Simulation summary

| crystal | symmetry | theory | RI (λ = 589 nm, ⊥ ab plane) | n (E ∥ a, λ = 589 nm) | refractive index along the b axis at 589 nm |
|---|---|---|---|---|---|
| monoclinic Cs2La2ZrSe6 | C2/m | r²SCAN+rVV10 shifted to the HSE06 gap | 2.36 | 2.61 | 2.63 |